First-principles data

wurtzite GaN [P63mc] by r²SCAN → unit-cell volume 46.76 Å³, number of atoms in the cell 4
Au2CrPd9 [P4/mmm] by r²SCAN → unit-cell volume (12 atoms) 183.8 Å³
V2P [P-62m] by r²SCAN → unit-cell volume (9 atoms) 112.1 Å³, volume per atom 12.46 Å³
KRbAg2Se2 [P4mm] by r2SCAN+rVV10 → unit-cell volume (6 atoms) 159.2 Å³